First-principles data

compound; symmetry; system; theory; remark; result
CrFe2Ni2; P-1; -; r2SCAN+SOC; -; spin magnetization μ₀M 0.72 T
GdRuO4; P-1; -; r²SCAN; -; net spin moment 0.58 Bohr magnetons per atom
ordered In0.5Al0.5As; R3m; In vacancy; HSE; -; "trap level Et − Ev (+3/+1) 0.21 eV; trap depth Ec − Et (+3/+1) 1.18 eV; trap level Et − Ev (+1/−1) 0.49 eV; trap depth Ec − Et (+1/−1) 0.89 eV"
SnGeSiO6; P312; ε_biax = -3% in the (0001) plane; optB88-vdW; -; mean atomic volume 9.6 A^3/atom
NOCl; P21/c; -; r2SCAN+rVV10 shifted to the HSE06 gap; -; "RI (long-wavelength limit) 2.14; high-frequency dielectric constant 4.58; index of refraction n for 589 nm light 2.37; optical birefringence (λ → ∞) 0.551; birefringence at 589 nm 0.713; reciprocal dispersive power 5.7"
MnCo3P4; Pm; -; r²SCAN; -; "partial DOS of Mn 3d states at EF per eV and Mn atom 0.37; partial DOS of Co 3d states at EF per eV and Co atom 0.24; partial DOS of P 3p states at EF per eV and P atom 0.078"
a-ZnO–WO3–GeO2 (62 mol% ZnO, 20 mol% WO3, 18 mol% GeO2); -; -; r2SCAN+rVV10; a learned potential made the glass; "harmonic cV at 100 K 0.201 J/g·K; harmonic cV at 150 K 0.282 J/g·K; harmonic cV at 200 K 0.342 J/g·K; harmonic cV at 250 K 0.387 J/g·K; harmonic cV at 300 K 0.421 J/g·K; harmonic cV at 400 K 0.467 J/g·K"
Mg3HfRh4; R-3m; -; r²SCAN; -; "partial DOS of Hf 5d states at EF per eV and Hf atom 0.30; partial DOS of Rh 4d states at EF per eV and Rh atom 0.43"
YScPd14; P4/mmm; -; r²SCAN; -; ρλ figure of merit along the worst transport axis 16.2 ×10⁻¹⁶ Ω m²
iron(III) sulfide; R-3; -; HSE; doubtful: it includes the strain energy of another functional's geometry; heat of formation -0.22 eV/atom
Pd4AuCu(110) slab; P4/mmm; 11.7 Å slab; r2SCAN+SOC; -; calculated electronic band gap 0.00 eV
CaMo2O4; Pmmn; T = 300 K; r2SCAN+U; -; "median velocity of phonons carrying heat along the worst-conducting direction 2.4 km s⁻¹; median relaxation time of heat-carrying phonons along the lowest-κ direction 15 ps"